First-principles data

Cu₄MnSi₂S₇ (C2) was studied in r2SCAN meta-GGA, where its root mean square displacement (RMSD) of Si along the crystallographic a axis at 298 K equals 0.083 Å, its rms displacement of Si along the b axis at 298 K equals 0.085 Å, its u_rms,∥c(Si, 298 K) equals 0.083 Å, its root mean square displacement (RMSD) of S along the crystallographic a axis at 298 K equals 0.091 Å, its rms displacement of S along the b axis at 298 K equals 0.092 Å and its u_rms,∥c(S, 298 K) equals 0.093 Å.